- Yb2InPb2 [Cmmm]: PBEsol, quasi-harmonic to first order, at constant pressure, with the electrons' part, if any isobaric heat capacity Cp at 300 K (PBEsol) 131.5 J/(mol K)